Calculated properties

Q: What does BEEF-vdW give for SrYZn (space group I4/mmm)?
A: The unit-cell volume is 393.8 Å³ and the number of atoms in the cell is 12.

Task: estimate the PET-MAD-S 1.6 (machine-learned potential) result for rhombohedral ZnTiBr6 (space group No. 148).
Answer: unit cell volume (hexagonal axes) 634.3 Å³, number of atoms in the cell 24 and volume per atom 26.43 Å³

Q: What does DFT-r2SCAN give for tetragonal BaCr2Se2 (space group No. 139)?
A: The cell volume V is 232.6 Å³ and the number of formula units Z is 2.

Q: What does DFT-PBEsol give for rhombohedral Cd5S4Se (space group No. 160)?
A: The unit cell volume (hexagonal axes) is 765.4 Å³, the number of formula units Z is 3 and the volume per atom is 25.51 Å³.

Q: What does AM05 give for L21 Cu2MnAl?
A: The conventional cell volume is 199.5 Å³ and the number of formula units Z is 4.

Task: estimate the r2SCAN+rVV10 result for tetragonal Y2BiO2 (space group No. 139).
Answer: conventional cell volume 199.2 Å³ and number of formula units Z 2

Q: What does CHGNet 0.3.0 (machine-learned potential) give for tetragonal KNaPbN2 (space group No. 115)?
A: The volume of the conventional unit cell (Z = 1) is 104.6 Å³.

Task: estimate the PET-OMAD-S (machine-learned potential) result for orthorhombic HfNb2MoAs4 (space group No. 25).
Answer: volume of the unit cell (8 atoms) 137.9 Å³ and volume per atom 17.24 Å³